Computed values

Sr$_{2}$Ag$_{6}$Al$_{3}$ (space group R$\bar{3}$c, no. 167)
functional: DFT-r2SCAN
distance between the nearest silver and aluminum atoms: 2.65 Å
distance between the nearest strontium and silver atoms: 3.29 Å

RbY$_{2}$AgS$_{4}$ (space group Cmcm, no. 63)
functional: r2SCAN+rVV10 shifted to the HSE06 gap
calculated excess of the optical onset over the energy gap: 0.37 eV
E$_{onset}$ (direct absorption, α = 10/μm): 3.93 eV
direct optical absorption coefficient α at λ = 589 nm: 0.00 per μm
ideal solar cell efficiency for a 0.5 μm thick absorber with direct absorption only: 7.4 %

Tl2Ba3F12 (space group R-3m)
functional: a learned potential, on a structure that the potential relaxed and DFT didn't
volume of the MLFF-optimized structure without DFT optimization: 16.07 Å³ per atom
energy of formation ΔE$_{f}$ from a machine-learned interatomic potential at the geometry optimized with that potential rather than DFT: -3.104 eV/atom
machine-learned force field energy above the hull of competing phases (MLFF-optimised geometry, not optimised by DFT): 63 meV atom⁻¹

SrMg$_{2}$ZnGa (space group I4mm, no. 107)
functional: DFT-r2SCAN
lightness in the CIE L*a*b* color space: 85
CIE a*: -2
b* value: 9
metric chroma C*$_{ab}$: 9

Tl$_{3}$InO$_{6}$ (space group R$\bar{3}$, no. 148)
functional: DFT-r2SCAN
EFG V$_{zz}$ (Tl): -12.3 ×10²¹ V/m²
quadrupole asymmetry parameter for thallium: 0.75

LiTaIrIn (space group F$\bar{4}$3m, no. 216)
functional: DFT-PBEsol
frequency of the lowest Γ-point optical mode (negative values denote imaginary frequencies): 148.4 1/cm
average high-frequency dielectric constant: 20.76
average lattice thermal conductivity at 300 K: 13.95 W/m-K
Tr(κ$_{L}$)/3 at 300 K with zero isotopic mass variance: 14.01 W/m-K
isotropically averaged refractive index n(λ → ∞): 4.556
birefringence Δn (n$_{e}$ − n$_{o}$): 0.000

C$_{6}$H$_{15}$NO$_{2}$ (space group P$\bar{1}$, no. 2)
functional: r2SCAN+rVV10 shifted to the HSE06 gap
zero-frequency electronic refractive index: 1.53
ε$_{inf}$: 2.34
refractive index at 589 nm: 1.54
birefringence in the long-wavelength limit: 0.081
optical birefringence at 589 nm: 0.086
Abbe number V$_{d}$: 69

BaAg$_{4}$Si$_{2}$ (space group Cmmm, no. 65)
functional: DFT-r2SCAN
ρλ product along the least favorable axis: 16.7 ×10⁻¹⁶ Ω m²

SrGe(PO4)2 (space group C2/m)
functional: DFT-HSE06
E$_{form}$: -2.44 eV/atom

FeGa$_{2}$(PO$_{4}$)$_{3}$ (space group C2, no. 5)
functional: r2SCAN+U
C46: -5.4 GPa

C$_{34}$H$_{22}$S$_{4}$ (space group C2/m, no. 12), pressurized to 1.5 GPa
functional: HSE06+D3(BJ)
conduction-band effective mass: 1.59 m_e

ScTiW$_{4}$ (space group F$\bar{4}$3m, no. 216)
functional: r2SCAN+rVV10
E$_{form}$: 0.08 eV/atom

Ba$_{3}$Al$_{3}$As$_{5}$ (space group R$\bar{3}$c, no. 167), cobalt incorporated on the aluminum sublattice, 18e Wyckoff site, (x, y, z) = (0.27, 0, 0.25)
functional: r2SCAN+rVV10 with HSE06 band edges
no. of unpaired electrons for defect charge -1: 3
no. of unpaired electrons for defect charge -2: 2

LaZn$_{7}$Al$_{5}$ (space group Imm2, no. 44)
functional: DFT-r2SCAN
real part of the relative permittivity at 633 nm: -24
imaginary part of the dielectric constant at a wavelength of 633 nm: 32

ZrNb$_{3}$AlN$_{5}$ (space group Imm2, no. 44)
functional: WC
near-Fermi-level density of states (DOS, window half-width ≈ 0.2 eV): 0.417 states/eV per atom

Ba$_{2}$InSn$_{3}$ (space group Fmmm, no. 69)
functional: DFT-r2SCAN
ħω_p: 3.36 eV
r.m.s. Fermi speed: 5.15 ×10⁵ m/s
ρ·λ: 24.7 ×10⁻¹⁶ Ω m²
lowest plasma frequency ω$_{p}$: 1.78 eV
ħω_p (max): 4.72 eV
ρλ along the most favorable axis: 13.9 ×10⁻¹⁶ Ω m²

Fe$_{3}$As$_{2}$O$_{8}$ (space group P$\bar{1}$, no. 2), +2% (001) biaxial strain
functional: HISS
calculated energy band gap: 3.67 eV

Sc$_{4}$Hf$_{3}$O$_{12}$ (space group P$\bar{1}$, no. 2), (111) facet
functional: DFT-r2SCAN
VBM depth below vacuum: 6.76 eV

SrAg$_{12}$ (space group I4/mmm, no. 139)
functional: DFT-r2SCAN
interband contribution to ε$_{2}$ at 3 eV: 1.5
interband contribution to ε$_{2}$ at 5 eV: 4.1

Ba$_{2}$MgBiAs (space group Cmc2$_{1}$, no. 36)
functional: r2SCAN+rVV10
remark: without LO-TO splitting
highest Γ-point phonon frequency: 235 1/cm

Na(CH4ON2)Cl·H2O (space group C2), electrons
functional: r2SCAN + spin-orbit coupling
maximum S²σ/τ at 300 K: 3.1 ×10¹⁰ W/(m K² s)
maximum S²σ/τ at 600 K: 8.6 ×10¹⁰ W/(m K² s)
maximum S²σ/τ at 900 K: 15 ×10¹⁰ W/(m K² s)

TeBr$_{4}$ (space group C2/c, no. 15)
functional: r2SCAN+rVV10
tellurium 5s occupation number per atom: 2.0
mean energy of the filled tellurium 5s states measured from the valence band edge: -10.96 eV
tellurium 5p occupation number per atom: 2.9
bromine 4p occupation number per atom: 5.3
mean energy of the filled bromine 4p states measured from the valence band edge: -1.63 eV

CaBiO$_{3}$ (space group C2/m, no. 12)
functional: r2SCAN shifted to the HSE06 gap
zero-frequency electronic refractive index: 2.43
ε$_{inf}$: 5.89
refractive index at 589 nm: 3.34
birefringence in the long-wavelength limit: 0.113
optical birefringence at 589 nm: 0.822
E$_{onset}$ (direct absorption, α = 1/μm): 2.03 eV

Sb$_{4}$TeS$_{2}$ (space group R$\bar{3}$m, no. 166), (0001) facet
functional: r2SCAN+D4
γ$_{surf}$: 0.17 J/m²

Th3P4 (space group I-43d)
functional: DFT-r2SCAN
incompressibility: 111 GPa
lab value: bulk modulus = 126 GPa

orthorhombic BiInO$_{3}$(100) on a tetragonal CaHBr(001) substrate, lattice match 2
functional: r2SCAN+rVV10 with HSE06 band edges
valence band offset E$_{v}$(BiInO$_{3}$) − E$_{v}$(CaHBr): 0.669 eV
conduction band offset E$_{c}$(BiInO$_{3}$) − E$_{c}$(CaHBr): -0.646 eV

YMgIn (space group P63/mmc)
functional: DFT-r2SCAN
EFG V$_{zz}$ (Y): -6.19 ×10²¹ V/m²
quadrupole asymmetry parameter for yttrium: 0.00
EFG V$_{zz}$ (Mg): 1.85 ×10²¹ V/m²
quadrupole asymmetry parameter for magnesium: 0.00
absolute value of the nuclear quadrupole coupling constant of magnesium: 8.91 MHz
highest NQR transition frequency for Mg: 2.67 MHz

AgAlSiSe4 (space group I-4), Si on Al's site, in the growth that favours it most
functional: r2SCAN+rVV10 with HSE06 band edges
remark: further charges may be stable
ΔE$_{f}$(q = +1) with the Fermi energy at the VBM: -0.64 eV
ΔE$_{f}$(q = 0) with the Fermi energy at the VBM: 1.49 eV
ΔE$_{f}$(q = -1) with the Fermi energy at the VBM: 3.52 eV
ΔE$_{f}$(q = -2) with the Fermi energy at the VBM: 6.76 eV
ΔE$_{f}$(q = -3) with the Fermi energy at the VBM: 9.94 eV

Zr$_{3}$CO$_{4}$ (space group R$\bar{3}$m, no. 166)
functional: r2SCAN+rVV10
volume: 11.6 Å³ per atom

Ti$_{2}$TaPtN (space group P4/mmm, no. 123)
functional: DFT-r2SCAN
Curie temperature (Tc): 93 K
mean-field transition temperature T$_{MF}$: 115 K
Curie-Weiss temperature θ$_{CW}$: 115 K
bandwidth of the spin-wave dispersion: 228 meV

Sc5Ag4In (space group P4/mmm)
functional: DFT-r2SCAN
volume: 20.4 Å³ per atom

Na3PdAs3 (space group C2/m)
functional: DFT-r2SCAN
lightness in the CIE L*a*b* color space: 61
CIE a*: -2
b* value: 1
metric chroma C*$_{ab}$: 2